DFT results

formula, space group, method, result
TiHf₂Li, P4/mmm, MACE-MPA-0 (machine-learned potential), volume of the unit cell 80.87 Å³; number of formula units Z 1
Cd₄PdY, F4̄3m, DFT-HSE06, volume of the unit cell 516.9 Å³; number of formula units Z 4
cubic rubidium hexabromotellurate, -, MACE-MPA-0 (machine-learned potential), volume of the unit cell 1382 Å³; number of formula units Z 4; volume per atom 38.40 Å³
V2Si, I4/mcm, SG4, volume of the unit cell 155.6 Å³; number of formula units Z 4
Ca3Fe2Mo2O12, P1, r2SCAN+U, volume of the unit cell (19 atoms) 224.4 Å³
ScInN, R-3m, DFT-r2SCAN, "volume of the unit cell (hexagonal axes, 18 atoms) 351.9 Å³"
Al₄CuPdCa₂, Amm2, r2SCAN+SOC, volume of the unit cell (Z = 2) 313.1 Å³
Ni₅NbTe₂, I4/mmm, r2SCAN+rVV10, volume of the unit cell 266.7 Å³; number of formula units Z 2
C₄H₈N₃O₄P, P1, SevenNet-0+D3(BJ) (machine-learned potential), volume of the unit cell 192.2 Å³; number of atoms in the cell 20; volume per atom 9.608 Å³
CrIn₂CsCl₆, Cm, r2SCAN+U, volume of the unit cell 603.2 Å³; number of atoms in the cell 20
Mg₅YSr₄, P4/mmm, DFT-r2SCAN, volume of the unit cell 348.1 Å³; number of atoms in the cell 10; volume per atom 34.81 Å³
InC, P6₃/mmc, WC, volume of the unit cell 63.92 Å³; number of atoms in the cell 4